Calculated properties

crystal & symmetry & system & theory & result \\
\hline
Mg4NiO5 & C2/m, no. 12 & temperature: 300 & r2SCAN+U & four-phonon contribution to the total scattering rate of heat-carrying phonons at room temperature (BTE, r2SCAN+U) 5.8 %; thermal-conductivity-weighted median phonon mean free path Λ50 at room temperature (Boltzmann transport, r2SCAN with Hubbard U) 67.1 nm; r2SCAN+U isotope effect P = κ_pure/κ_nat − 1 on the lattice thermal conductivity at room temperature 6.1 % \\
FeSnO3F & Amm2, no. 38 & temperature: 300, grain: 20 & r2SCAN+U & four-phonon contribution to the total scattering rate of heat-carrying phonons at room temperature (BTE, r2SCAN+U) 8.3 %; thermal-conductivity-weighted median phonon mean free path Λ50 at room temperature (Boltzmann transport, r2SCAN with Hubbard U) 24.2 nm \\